Compound & Symmetry & Method & Result \\
\hline
CaYIr2Ge4 & Immm & r²SCAN & germanium 4p occupation number per atom 2.9; mean energy of the filled germanium 4p states measured from the Fermi level -3.21 eV \\
In$_2$AuSn$_2$ & P3m1, trigonal & PBEsol & lowest zone-center optical phonon frequency (negative if imaginary) 51.36 cm^-1; basal-plane ρ$_e$-ph at 300 K 17.69 micro-ohm cm; phonon-limited electrical resistivity ρ$_c$ at 300 K 18.91 micro-ohm cm; electron-phonon coupling parameter 0.752; average distance an electron travels between collisions at 300 K 6.670 nm \\